First-principles data

According to r²SCAN with HSE06 band edges, the $\mathrm{Cd_{Ag}}$ defect in triclinic silver dimolybdate (lattice site 2i, frac. coords [0.23, 0.73, 0.54]) (remark: further charges may be stable) has a zero-phonon energy for hole capture at a centre of charge 0 of 2.42 eV, a relaxation energy E$_{rel}$ (hole capture, initial charge 0) of 0.54 eV, a mean phonon energy of the q → q + 1 hole-capture transition with q = 0 of 71 meV, a classical NMP hole-capture barrier (initial charge state 0) of 1.63 eV, a free-to-bound emission peak (radiative hole capture, initial q = 0) of 1.88 eV and a PL band width W(300 K) for hole capture by the 0 state of 0.49 eV. According to r²SCAN with HSE06 band edges, the $\mathrm{Na_{K}}$ defect in β-pearl ash [C2/c, #15] (4a site at (0, 0, 0)) has a zero-phonon line (ZPL) for electron capture at q = +1 of 4.66 eV, a d$_{FC}$ (electron capture, initial charge state +1) of 1.07 eV, a ⟨ħω⟩ (e⁻ capture, initial q = +1) of 75 meV, a classical activation energy for non-radiative electron capture by a centre of charge +1 of 3.01 eV, a peak photon energy emitted if electron capture by the +1 charge state is radiative of 3.59 eV and an emission bandwidth at 300 K for electron capture by a center of charge +1 of 0.71 eV. According to r²SCAN with HSE06 band edges, the $\mathrm{N_{O}}$ defect in Ba$_{2}$AlNbO$_{6}$ (barium aluminum niobate) [Fm$\bar{3}$m, #225] has a zero-phonon line (ZPL) for electron capture at q = 0 of 2.79 eV, a d$_{FC}$ (electron capture, initial charge state 0) of 1.12 eV, a ⟨ħω⟩ (e⁻ capture, initial q = 0) of 60 meV, a lower bound on the Huang–Rhys factor S for electron capture in charge state 0 of 18.8, a classical activation energy for non-radiative electron capture by a centre of charge 0 of 0.62 eV and a peak photon energy emitted if electron capture by the 0 charge state is radiative of 1.66 eV. At the r²SCAN with HSE06 band edges level, the $\mathrm{Hf_{La}}$ defect in tetragonal lanthanum oxyfluoride [P4/nmm, #129] shows a zero-phonon energy for hole capture at a centre of charge 0 of 4.74 eV, a relaxation energy E$_{rel}$ (hole capture, initial charge 0) of 2.03 eV, a mean phonon energy of the q → q + 1 hole-capture transition with q = 0 of 35 meV, a lower-bound estimate of the Huang–Rhys parameter S for hole trapping in charge state 0 of 58.0, a classical NMP hole-capture barrier (initial charge state 0) of 0.91 eV and a free-to-bound emission peak (radiative hole capture, initial q = 0) of 2.71 eV. At the HSE06 level, the $\mathrm{Pd_{Si}}$ defect in β-silicon nitride shows a zero-phonon line (ZPL) for electron capture at q = -1 of 3.11 eV, a d$_{FC}$ (electron capture, initial charge state -1) of 0.96 eV, a ⟨ħω⟩ (e⁻ capture, initial q = -1) of 81 meV, a classical activation energy for non-radiative electron capture by a centre of charge -1 of 1.20 eV, a peak photon energy emitted if electron capture by the -1 charge state is radiative of 2.15 eV and an emission bandwidth at 300 K for electron capture by a center of charge -1 of 0.69 eV. At the r²SCAN with HSE06 band edges level, F on O's site in PbAs2O6 [P-31m] shows a zero-phonon energy for hole capture at a centre of charge -1 of 2.50 eV, a relaxation energy E$_{rel}$ (hole capture, initial charge -1) of 1.46 eV, a mean phonon energy of the q → q + 1 hole-capture transition with q = -1 of 54 meV, a lower-bound estimate of the Huang–Rhys parameter S for hole trapping in charge state -1 of 27.1, a classical NMP hole-capture barrier (initial charge state -1) of 0.19 eV and a free-to-bound emission peak (radiative hole capture, initial q = -1) of 1.04 eV. At the r²SCAN with HSE06 band edges level, interstitial O in 2H-CuScO2 [P63/mmc] shows a zero-phonon line (ZPL) for electron capture at q = 0 of 2.03 eV, a d$_{FC}$ (electron capture, initial charge state 0) of 0.46 eV, a ⟨ħω⟩ (e⁻ capture, initial q = 0) of 52 meV, a classical activation energy for non-radiative electron capture by a centre of charge 0 of 1.34 eV, a peak photon energy emitted if electron capture by the 0 charge state is radiative of 1.57 eV and an emission bandwidth at 300 K for electron capture by a center of charge 0 of 0.42 eV. According to r²SCAN with HSE06 band edges, F on O's site in HfZrO4 [P-1] (site 2i at 0.43 0.17 0.34) (remark: further charges may be stable) has a zero-phonon energy for hole capture at a centre of charge 0 of 4.88 eV, a relaxation energy E$_{rel}$ (hole capture, initial charge 0) of 0.70 eV, a mean phonon energy of the q → q + 1 hole-capture transition with q = 0 of 71 meV, a lower-bound estimate of the Huang–Rhys parameter S for hole trapping in charge state 0 of 9.9, a classical NMP hole-capture barrier (initial charge state 0) of 6.19 eV and a free-to-bound emission peak (radiative hole capture, initial q = 0) of 4.17 eV. At the r²SCAN with HSE06 band edges level, N on F's site in Sr2NF [Fd-3m] (remark: further charges may be stable) shows a zero-phonon line (ZPL) for electron capture at q = -1 of 1.13 eV, a d$_{FC}$ (electron capture, initial charge state -1) of 0.53 eV, a ⟨ħω⟩ (e⁻ capture, initial q = -1) of 41 meV, a lower bound on the Huang–Rhys factor S for electron capture in charge state -1 of 12.7, a classical activation energy for non-radiative electron capture by a centre of charge -1 of 0.18 eV and a peak photon energy emitted if electron capture by the -1 charge state is radiative of 0.61 eV. According to r²SCAN+rVV10 with HSE06 band edges, Tm on Zn's site in MgZn2Te3 [Cc] (site 4a at 0.0 0.25 0.5) has a zero-phonon energy for hole capture at a centre of charge -1 of 1.63 eV, a relaxation energy E$_{rel}$ (hole capture, initial charge -1) of 0.56 eV, a mean phonon energy of the q → q + 1 hole-capture transition with q = -1 of 18 meV, a lower-bound estimate of the Huang–Rhys parameter S for hole trapping in charge state -1 of 30.6, a classical NMP hole-capture barrier (initial charge state -1) of 0.51 eV and a free-to-bound emission peak (radiative hole capture, initial q = -1) of 1.07 eV. According to r²SCAN+rVV10 with HSE06 band edges, the $\mathrm{V_{C}}$ defect in Rb$_{2}$(C$_{6}$HO$_{4}$Cl$_{2}$)$_{2}$(C$_{6}$H$_{2}$O$_{4}$Cl$_{2}$)·6H$_{2}$O [P$\bar{1}$, #2] (lattice site 2i, frac. coords [0.48, 0.1, 0.15]) has a zero-phonon line (ZPL) for electron capture at q = +1 of 1.56 eV. At the r²SCAN with HSE06 band edges level, the $\mathrm{Cr_{Mg}}$ defect in MgZn$_{7}$Se$_{8}$ [F$\bar{4}$3m, #216] shows a zero-phonon line (ZPL) for electron capture at q = +1 of 1.55 eV, a d$_{FC}$ (electron capture, initial charge state +1) of 0.27 eV, a ⟨ħω⟩ (e⁻ capture, initial q = +1) of 24 meV, a lower bound on the Huang–Rhys factor S for electron capture in charge state +1 of 11.5, a classical activation energy for non-radiative electron capture by a centre of charge +1 of 1.51 eV and a peak photon energy emitted if electron capture by the +1 charge state is radiative of 1.28 eV. At the r²SCAN with HSE06 band edges level, the $\mathrm{K_{Ba}}$ defect in BaGe$_{2}$O$_{5}$ (barium digermanate) [Cmce, #64] (remark: further charges may be stable) shows a zero-phonon line (ZPL) for electron capture at q = 0 of 2.78 eV, a d$_{FC}$ (electron capture, initial charge state 0) of 1.28 eV, a ⟨ħω⟩ (e⁻ capture, initial q = 0) of 54 meV, a lower bound on the Huang–Rhys factor S for electron capture in charge state 0 of 23.5, a classical activation energy for non-radiative electron capture by a centre of charge 0 of 0.44 eV and a peak photon energy emitted if electron capture by the 0 charge state is radiative of 1.50 eV. According to r²SCAN with HSE06 band edges, interstitial F in B-Ta2O5 [C2/c] has a zero-phonon line (ZPL) for electron capture at q = 0 of 3.18 eV, a d$_{FC}$ (electron capture, initial charge state 0) of 1.40 eV, a peak photon energy emitted if electron capture by the 0 charge state is radiative of 1.78 eV and an emission bandwidth at 300 K for electron capture by a center of charge 0 of 0.74 eV. According to r²SCAN with HSE06 band edges, the $\mathrm{O_{i}}$ defect in GaNbO$_{4}$ (gallium niobate) [C2/m, #12] has a zero-phonon energy for hole capture at a centre of charge -2 of 2.74 eV, a relaxation energy E$_{rel}$ (hole capture, initial charge -2) of 1.27 eV, a mean phonon energy of the q → q + 1 hole-capture transition with q = -2 of 42 meV, a lower-bound estimate of the Huang–Rhys parameter S for hole trapping in charge state -2 of 29.8, a classical NMP hole-capture barrier (initial charge state -2) of 0.43 eV and a free-to-bound emission peak (radiative hole capture, initial q = -2) of 1.47 eV. At the r²SCAN+rVV10 with HSE06 band edges level, the $\mathrm{Br_{Se}}$ defect in 3R-gallium(II) selenide (3a site at (0, 0, 0.29)) shows a zero-phonon energy for hole capture at a centre of charge 0 of 1.21 eV, a relaxation energy E$_{rel}$ (hole capture, initial charge 0) of 0.73 eV, a mean phonon energy of the q → q + 1 hole-capture transition with q = 0 of 16 meV, a lower-bound estimate of the Huang–Rhys parameter S for hole trapping in charge state 0 of 46.8, a classical NMP hole-capture barrier (initial charge state 0) of 0.08 eV and a free-to-bound emission peak (radiative hole capture, initial q = 0) of 0.48 eV. According to DD-RSH-CAM, Ta on Bi's site in BiSbTe3 [P2/m] (remark: further charges may be stable) has a zero-phonon energy for hole capture at a centre of charge +1 of 0.29 eV, a relaxation energy E$_{rel}$ (hole capture, initial charge +1) of 0.11 eV, a free-to-bound emission peak (radiative hole capture, initial q = +1) of 0.19 eV and a PL band width W(300 K) for hole capture by the +1 state of 0.17 eV. According to r²SCAN+rVV10 with HSE06 band edges, Bi vacancy in Al2BiSb [I-42d] (remark: further charges may be stable) has a zero-phonon energy for hole capture at a centre of charge -3 of 0.64 eV, a relaxation energy E$_{rel}$ (hole capture, initial charge -3) of 0.05 eV, a free-to-bound emission peak (radiative hole capture, initial q = -3) of 0.59 eV and a PL band width W(300 K) for hole capture by the -3 state of 0.12 eV. At the r²SCAN with HSE06 band edges level, the $\mathrm{O_{Bi}}$ defect in Y$_{3}$BiO$_{3}$ [C2/m, #12] shows a zero-phonon energy for hole capture at a centre of charge -1 of 0.41 eV, a relaxation energy E$_{rel}$ (hole capture, initial charge -1) of 0.33 eV, a mean phonon energy of the q → q + 1 hole-capture transition with q = -1 of 39 meV, a lower-bound estimate of the Huang–Rhys parameter S for hole trapping in charge state -1 of 8.3 and a classical NMP hole-capture barrier (initial charge state -1) of 0.00 eV. At the DD-RSH-CAM level, the $\mathrm{V_{As}}$ defect in InAl$_{3}$As$_{4}$ [P$\bar{4}$3m, #215] shows a zero-phonon energy for hole capture at a centre of charge 0 of 1.39 eV, a relaxation energy E$_{rel}$ (hole capture, initial charge 0) of 0.40 eV, a mean phonon energy of the q → q + 1 hole-capture transition with q = 0 of 22 meV, a lower-bound estimate of the Huang–Rhys parameter S for hole trapping in charge state 0 of 17.9, a classical NMP hole-capture barrier (initial charge state 0) of 0.62 eV and a free-to-bound emission peak (radiative hole capture, initial q = 0) of 0.99 eV. According to r²SCAN+rVV10 with HSE06 band edges, Al vacancy in MgAl2Se4 [R-3m] (remark: further charges may be stable) has a zero-phonon line (ZPL) for electron capture at q = -1 of 1.07 eV, a d$_{FC}$ (electron capture, initial charge state -1) of 1.39 eV, a ⟨ħω⟩ (e⁻ capture, initial q = -1) of 23 meV, a lower bound on the Huang–Rhys factor S for electron capture in charge state -1 of 60.4 and a classical activation energy for non-radiative electron capture by a centre of charge -1 of 0.02 eV. At the r²SCAN+rVV10 with HSE06 band edges level, interstitial H in RbAuSe [Cmcm] shows a zero-phonon line (ZPL) for electron capture at q = 0 of 1.46 eV, a d$_{FC}$ (electron capture, initial charge state 0) of 0.87 eV, a peak photon energy emitted if electron capture by the 0 charge state is radiative of 0.59 eV and an emission bandwidth at 300 K for electron capture by a center of charge 0 of 0.55 eV. At the r²SCAN with HSE06 band edges level, the $\mathrm{N_{O}}$ defect in LiCuCO$_{3}$ [P2$_{1}$/c, #14] (4e Wyckoff site, (x, y, z) = (0.14, -0.0, 0.32)) (remark: further charges may be stable) shows a zero-phonon line (ZPL) for electron capture at q = 0 of 2.11 eV, a d$_{FC}$ (electron capture, initial charge state 0) of 0.51 eV, a ⟨ħω⟩ (e⁻ capture, initial q = 0) of 108 meV, a lower bound on the Huang–Rhys factor S for electron capture in charge state 0 of 4.7, a classical activation energy for non-radiative electron capture by a centre of charge 0 of 1.26 eV and a peak photon energy emitted if electron capture by the 0 charge state is radiative of 1.60 eV. At the r²SCAN with HSE06 band edges level, the $\mathrm{V_{P}}$ defect in cadmium germanium phosphide chalcopyrite shows a zero-phonon line (ZPL) for electron capture at q = 0 of 0.96 eV, a d$_{FC}$ (electron capture, initial charge state 0) of 0.31 eV, a ⟨ħω⟩ (e⁻ capture, initial q = 0) of 21 meV, a classical activation energy for non-radiative electron capture by a centre of charge 0 of 0.33 eV, a peak photon energy emitted if electron capture by the 0 charge state is radiative of 0.65 eV and an emission bandwidth at 300 K for electron capture by a center of charge 0 of 0.31 eV. According to r²SCAN with HSE06 band edges, the $\mathrm{V_{Zn}}$ defect in MgZnO$_{2}$ [P3m1, #156] (remark: further charges may be stable) has a zero-phonon line (ZPL) for electron capture at q = -1 of 1.31 eV, a d$_{FC}$ (electron capture, initial charge state -1) of 0.66 eV, a ⟨ħω⟩ (e⁻ capture, initial q = -1) of 60 meV, a lower bound on the Huang–Rhys factor S for electron capture in charge state -1 of 11.0, a classical activation energy for non-radiative electron capture by a centre of charge -1 of 0.16 eV and a peak photon energy emitted if electron capture by the -1 charge state is radiative of 0.65 eV. At the r²SCAN+rVV10 with HSE06 band edges level, the $\mathrm{P_{Se}}$ defect in In$_{3}$AsSe$_{3}$ [Cm, #8] (2a site at (0.68, 0, 0.53)) (remark: further charges may be stable) shows a zero-phonon line (ZPL) for electron capture at q = 0 of 0.44 eV, a d$_{FC}$ (electron capture, initial charge state 0) of 0.49 eV, a ⟨ħω⟩ (e⁻ capture, initial q = 0) of 16 meV, a lower bound on the Huang–Rhys factor S for electron capture in charge state 0 of 30.6 and a classical activation energy for non-radiative electron capture by a centre of charge 0 of 0.00 eV. At the r²SCAN with HSE06 band edges level, the $\mathrm{K_{Ba}}$ defect in Ba$_{5}$Re$_{3}$O$_{15}$Cl [P6$_{3}$cm, #185] (Wyckoff position 6c at (0.26, 0, 0.24)) shows a zero-phonon line (ZPL) for electron capture at q = 0 of 3.01 eV. According to r²SCAN+rVV10 with HSE06 band edges, the $\mathrm{Li_{Cd}}$ defect in MgCd$_{3}$Se$_{4}$ [P$\bar{4}$3m, #215] (remark: further charges may be stable) has a zero-phonon line (ZPL) for electron capture at q = 0 of 1.68 eV, a d$_{FC}$ (electron capture, initial charge state 0) of 0.62 eV, a ⟨ħω⟩ (e⁻ capture, initial q = 0) of 21 meV, a lower bound on the Huang–Rhys factor S for electron capture in charge state 0 of 29.7, a classical activation energy for non-radiative electron capture by a centre of charge 0 of 0.46 eV and a peak photon energy emitted if electron capture by the 0 charge state is radiative of 1.06 eV. At the r²SCAN+rVV10 with HSE06 band edges level, the $\mathrm{As_{S}}$ defect in orpiment (diarsenic trisulfide) [P2$_{1}$/c, #14] (4e Wyckoff site, (x, y, z) = (0.06, 0.71, 0.12)) (remark: further charges may be stable) shows a zero-phonon energy for hole capture at a centre of charge -1 of 1.39 eV, a relaxation energy E$_{rel}$ (hole capture, initial charge -1) of 0.23 eV, a mean phonon energy of the q → q + 1 hole-capture transition with q = -1 of 26 meV, a lower-bound estimate of the Huang–Rhys parameter S for hole trapping in charge state -1 of 9.0, a classical NMP hole-capture barrier (initial charge state -1) of 1.42 eV and a free-to-bound emission peak (radiative hole capture, initial q = -1) of 1.15 eV. According to r²SCAN with HSE06 band edges, the $\mathrm{Cd_{i}}$ defect in TlCd(NO$_{2}$)$_{3}$ [R3, #146] (remark: further charges may be stable) has a zero-phonon energy for hole capture at a centre of charge +1 of 1.59 eV, a relaxation energy E$_{rel}$ (hole capture, initial charge +1) of 0.93 eV and a mean phonon energy of the q → q + 1 hole-capture transition with q = +1 of 98 meV. According to r²SCAN with HSE06 band edges, the $\mathrm{Li_{Sr}}$ defect in Sr$_{3}$Al$_{3}$Ge$_{2}$SbO$_{14}$ [P321, #150] (remark: further charges may be stable) has a zero-phonon line (ZPL) for electron capture at q = 0 of 3.76 eV, a d$_{FC}$ (electron capture, initial charge state 0) of 1.24 eV, a ⟨ħω⟩ (e⁻ capture, initial q = 0) of 60 meV, a lower bound on the Huang–Rhys factor S for electron capture in charge state 0 of 20.6, a classical activation energy for non-radiative electron capture by a centre of charge 0 of 1.28 eV and a peak photon energy emitted if electron capture by the 0 charge state is radiative of 2.52 eV. According to r²SCAN with HSE06 band edges, interstitial O in Na2Ta4O11 [R-3c] (remark: further charges may be stable) has a zero-phonon energy for hole capture at a centre of charge -1 of 2.72 eV.